At the rev-vdW-DF2 level, InB2N2As (space group P3m1) shows a volume of the unit cell of 65.44 Å³, a number of atoms in the cell of 6 and a volume per atom of 10.91 Å³. At the SevenNet-0 (machine-learned potential) level, orthorhombic TiSiC2 (space group Pmc2_1, no. 26) shows a unit cell volume (Z = 2) of 92.57 Å³. At the r²SCAN level, trigonal Na6S5O (space group P31m, no. 157) shows a unit cell volume of 252.2 Å³ and a number of formula units Z of 1. According to r²SCAN, Ba2FeWO6 (space group Fm-3m) has a cell volume of 530.4 Å³ and a number of formula units Z of 4. At the r²SCAN level, Sc5HfCo6 (space group Cmmm) shows a conventional cell volume of 371.8 Å³ and a number of atoms in the cell of 24. According to PET-OMat-S (machine-learned potential), rhombohedral MnNi2TiO6 (manganese nickel titanium oxide) (space group R3, no. 146) has a cell volume (hexagonal axes) of 303.6 Å³, a number of formula units Z of 3 and a volume per atom of 10.12 Å³. At the MACE-MPA-0 (machine-learned potential) level, cubic NbMoCo4 intermetallic (space group F-43m, no. 216) shows a unit cell volume of 297.6 Å³ and a number of atoms in the cell of 24. According to rMS-RPBEl, rhombohedral Ga5AlN4P2 (space group R3, no. 146) has a cell volume (hexagonal axes, 36 atoms) of 509.1 Å³. According to SevenNet-l3i5 (machine-learned potential), monoclinic Th2PAsO (space group P2/m, no. 10) has a unit cell volume (10 atoms) of 234.8 Å³. At the r²SCAN level, Ti2MoGe6 (space group C222) shows a unit-cell volume (18 atoms) of 278.5 Å³. At the LDA level, tetragonal lanthanum tantalate (LaTaO4) (space group P-4m2, no. 115) shows a unit cell volume of 72.06 Å³, a number of atoms in the cell of 6 and a volume per atom of 12.01 Å³. According to r2SCAN+U, tetragonal Cs4KCo2F12 (cesium potassium cobalt fluoride) (space group P4/mmm, no. 123) has a volume of the conventional unit cell (19 atoms) of 360.2 Å³. According to r²SCAN, tetragonal Sc4Au5Zn intermetallic (space group P4/mmm, no. 123) has a volume of the conventional unit cell of 186.3 Å³ and a number of atoms in the cell of 10. At the r²SCAN level, monoclinic Pt4SiGe3 (space group Pm, no. 6) shows a volume of the conventional unit cell of 128.8 Å³ and a number of atoms in the cell of 8. At the B3LYP level, triclinic HgCd11Zn11BeO24 (space group P1, no. 1) shows a unit-cell volume (Z = 1) of 679.2 Å³ and a volume per atom of 14.15 Å³. According to GGA-PBEsol, trigonal Ni5Cu4Ge2Sb (space group P3m1, no. 156) has a volume of the conventional unit cell (12 atoms) of 146.3 Å³. According to r²SCAN, RbSbTe2 (space group R3m) has a volume of the unit cell (hexagonal axes, 12 atoms) of 454.2 Å³. According to r2SCAN+SOC, monoclinic Ga2B2As2PSb (space group P2, no. 3) has a unit-cell volume (8 atoms) of 148.5 Å³. According to GGA-PBEsol, antifluorite Rb2S (space group Fm-3m) has a conventional cell volume (12 atoms) of 453.0 Å³. At the EAM (force field) level, NiAl2 (space group C2/m) shows a cell volume V of 160.1 Å³, a number of atoms in the cell of 12 and a volume per atom of 13.34 Å³. According to GGA-PBEsol, monoclinic Cu2CoCrO4 (copper cobalt chromium oxide) (space group C2/m, no. 12) has a cell volume V (Z = 2) of 160.4 Å³ and a volume per atom of 10.03 Å³. According to MACE-MPA-0 (machine-learned potential), HfTa2C3 (space group I4/mmm) has a cell volume V (12 atoms) of 138.8 Å³. According to r²SCAN, tetragonal SrPdAl3 intermetallic (space group I4mm, no. 107) has a volume of the conventional unit cell (10 atoms) of 209.0 Å³. At the GGA-PBEsol level, rhombohedral CdZn5Te6 (cadmium zinc telluride) (space group R3m, no. 160) shows a conventional cell volume (hexagonal axes) of 1040 Å³, a number of formula units Z of 3 and a volume per atom of 28.90 Å³. At the GGA-PBE level, rhombohedral Zn5Sn intermetallic (space group R32, no. 155) shows a cell volume (hexagonal axes, 18 atoms) of 336.3 Å³. At the r²SCAN level, monoclinic Li2MgPb5 intermetallic (space group C2/m, no. 12) shows a volume of the unit cell of 427.8 Å³ and a number of formula units Z of 2. According to MACE-MPA-0 (machine-learned potential), hexagonal La7Pt3 intermetallic (space group P6_3mc, no. 186) has a conventional cell volume (Z = 2) of 621.2 Å³ and a volume per atom of 31.06 Å³. According to PET-MAD-S 1.6 (machine-learned potential), tetragonal K2CdSiTe4 (space group I-42m, no. 121) has a conventional cell volume (16 atoms) of 532.2 Å³ and a volume per atom of 33.26 Å³. At the r²SCAN level, cubic Y3Ru2ZnN (yttrium ruthenium zinc nitride) (space group Fd-3m, no. 227) shows a conventional cell volume of 2008 Å³ and a number of formula units Z of 16. At the r²SCAN level, monoclinic CsKCuPO4 (space group P2_1/c, no. 14) shows a unit cell volume (Z = 4) of 574.7 Å³. According to SevenNet-0+D3(BJ) (machine-learned potential), tetragonal Rb2AgNbO4 (rubidium silver niobium oxide) (space group I-42m, no. 121) has a unit cell volume of 336.4 Å³ and a number of formula units Z of 2. At the MACE-MPA-0 (machine-learned potential) level, hexagonal Y2TiPd6 intermetallic (space group P6/mmm, no. 191) shows a unit cell volume of 164.8 Å³, a number of atoms in the cell of 9 and a volume per atom of 18.31 Å³.